Simulation summary

1. Cu2Sb-type manganese aluminum germanide: a learned potential, Reuss's bound at 300 K, on a structure that the potential relaxed and DFT didn't MLIP-predicted bulk modulus (Reuss average) at 300 K 106.5 GPa